Q: What does vdW-DF-C09 give for BaLaAgS3 in #63?
A: The unit cell volume (24 atoms) is 606.4 Å³.

Q: What does r2SCAN give for MgZn2As2 in #164?
A: The unit cell volume is 95.05 Å³, the number of formula units Z is 1 and the volume per atom is 19.01 Å³.

Q: What does PBEsol give for K3AgTe in #176?
A: The unit cell volume (10 atoms) is 384.4 Å³.

Task: estimate the r2SCAN result for NiCuAu in #12.
Answer: unit cell volume (Z = 4) 158.2 Å³

Q: What does HSE03 give for Cu2AgZn in #123?
A: The unit cell volume is 55.93 Å³ and the number of atoms in the cell is 4.

Q: What does PET-OMat-S (machine-learned potential) give for V2C in #164?
A: The unit cell volume is 32.71 Å³ and the number of atoms in the cell is 3.

Task: estimate the r2SCAN result for Ca2MgZnN in P4/mmm.
Answer: unit cell volume (Z = 1) 102.1 Å³

Q: What does r2SCAN+rVV10 give for NICl in C2/m?
A: The unit cell volume is 363.2 Å³, the number of atoms in the cell is 12 and the volume per atom is 30.27 Å³.